Calculated properties

Calculations on In0.25Al0.625Ga0.125N/In0.0625Ga0.9375N on GaN(0001) with HSE06 + SOC yield a calculated first layer's gap of 3.343 eV and a calculated second layer's gap of 2.962 eV.